Computed values

At the DFT (r2SCAN) level, orthorhombic BaAg₂In₅ in Immm shows a unit-cell volume of 415.5 Å³, a number of formula units Z of 2 and a volume per atom of 25.97 Å³.
According to hybrid DFT (HSE06), Bi2CuFeO6 in R3 has a unit-cell volume (hexagonal axes, 30 atoms) of 362.4 Å³ and a volume per atom of 12.08 Å³.
At the PET-OMat-S (machine-learned potential) level, monoclinic PbSi₂ in Cm shows a unit-cell volume of 632.0 Å³, a number of formula units Z of 8 and a volume per atom of 26.33 Å³.
According to MACE-MPA-0 (machine-learned potential), monoclinic Al₃N₂As in Cm has a unit-cell volume (Z = 2) of 163.8 Å³.
According to SOGGA, monoclinic LuSc₃Ge₄ in Cm has a unit-cell volume of 303.0 Å³ and a number of formula units Z of 2.
At the DFT (PBE) level, rhombohedral PbSi₆C₇ in R3m shows a unit-cell volume (hexagonal axes, 42 atoms) of 484.1 Å³ and a volume per atom of 11.53 Å³.
According to r2SCAN+rVV10, rhombohedral CsPt₃In₅Ga in R-3m has a unit-cell volume (hexagonal axes, Z = 6) of 1556 Å³ and a volume per atom of 25.93 Å³.
At the r2SCAN+rVV10 level, monoclinic PbSbO₂F in P2₁/m shows a unit-cell volume of 172.8 Å³ and a number of atoms in the cell of 10.
At the DFT (PBEsol) level, cubic Ge₆SiO₈ in F-43m shows a unit-cell volume (Z = 4) of 950.5 Å³ and a volume per atom of 15.84 Å³.
At the DFT (LDA) level, rhombohedral SnGeTe₂ in R-3m shows a unit-cell volume (hexagonal axes) of 680.4 Å³ and a number of formula units Z of 6.
At the DFT (r2SCAN) level, tetragonal Na₅Co₂S₅ in I4mm shows a unit-cell volume (Z = 2) of 496.1 Å³.
At the DFT (PBE) level, Te2SeO9 in P-3m1 (remark: doubtful) shows a unit-cell volume of 163.5 Å³, a number of atoms in the cell of 12 and a volume per atom of 13.62 Å³.
According to DFT (PBEsol), tetragonal TaPd in P4/mmm has a unit-cell volume of 31.53 Å³ and a number of atoms in the cell of 2.
At the DFT (LDA) level, monoclinic In₂Ga₂P₃Sb in Cm shows a unit-cell volume (16 atoms) of 384.6 Å³ and a volume per atom of 24.04 Å³.
At the DFT (r2SCAN) level, hexagonal ErAuSn in P6₃mc shows a unit-cell volume (6 atoms) of 138.0 Å³ and a volume per atom of 23.00 Å³.
At the rev-vdW-DF2 level, orthorhombic SnSi₂ in Imm2 shows a unit-cell volume of 302.9 Å³ and a number of atoms in the cell of 12.
At the DFT (PBEsol) level, tetragonal Ba₅SrLa₂In₈ in I4/mmm shows a unit-cell volume of 1092 Å³ and a number of formula units Z of 2.
At the hybrid DFT (HSE06) level, Cu2Al3 in P-3m1 shows a unit-cell volume of 73.95 Å³ and a number of formula units Z of 1.
At the hybrid DFT (HSE06) level, Y4PtGa3 in Imm2 shows a unit-cell volume (Z = 2) of 377.1 Å³.
According to EAM (force field), cubic Mg₂PdAg in Fm-3m has a unit-cell volume (Z = 4) of 301.2 Å³.
At the DFT (r2SCAN) level, tetragonal Ba₂Zn₂SbAsF₂ in P4mm shows a unit-cell volume (Z = 1) of 182.6 Å³.
According to PET-MAD-S 1.6 (machine-learned potential), HfNF in P-1 has a unit-cell volume (12 atoms) of 162.2 Å³.
According to PET-OMat-S (machine-learned potential), orthorhombic NbNi₂ in Immm has a unit-cell volume (6 atoms) of 78.98 Å³.
According to r2SCANh, orthorhombic BPS₄ in I222 has a unit-cell volume of 286.4 Å³ and a number of formula units Z of 2.